BeV2O6 [#122] was studied in r²SCAN+rVV10, where its unit cell volume equals 581.0 Å³, its number of formula units Z equals 4 and its volume per atom equals 16.14 Å³.
Within HSE06 hybrid DFT, Cu2InAuSn2 [#115] is found to have a unit cell volume of 122.1 Å³ and a number of atoms in the cell of 6.
Within r²SCAN+rVV10, Nb4SnTe [#99] is found to have a volume of the unit cell of 120.9 Å³, a number of formula units Z of 1 and a volume per atom of 20.15 Å³.
Within r2SCAN meta-GGA, TlIn3Ga4N8 [P-4] is found to have a conventional cell volume of 216.2 Å³, a number of atoms in the cell of 16 and a volume per atom of 13.51 Å³.